DFT results

- MgHg2Zn3Se6 in Pmm2, at 2 GPa: DFT (PBEsol) volume per atom 24 Å³/atom
- triclinic Ba3Si2B6O16 in P-1, B 1s core level, reference: ZrB2, in space group 191: r2SCAN meta-GGA binding energy relative to the valence band maximum 189.82 eV, core-level binding energy shift 1.92 eV, initial-state core-level shift -1.12 eV, core-hole screening contribution to the binding energy shift 3.04 eV
- tetragonal MgGa2GeN4 in I-42m, Ce_Mg, Δμ at the growth limit of lowest defect ΔHf: r²SCAN with HSE06 band edges (remark: further charges may be stable) formation energy (EF = Eg/2) 2.12 eV
- triclinic C12H14N2O3 in P-1: r²SCAN+SOC VB spin splitting 0.00 meV, spin-splitting parameter α of the valence band 0.00 eV Å, SOC-induced conduction-band spin splitting 0.00 meV, spin-splitting strength α in the conduction band 0.00 eV Å